* Sr2ZnBi2 [Cmc21]: r2SCAN volume 34.1 Å³ per atom
* Ti2Co2Al [Immm]: r2SCAN volume 13.6 Å³ per atom
* TiGeSi [Fdd2]: r2SCAN volume 14.9 Å³ per atom
* MgHg4Se5 [I-4m2]: r2SCAN+rVV10 volume 28.4 Å³ per atom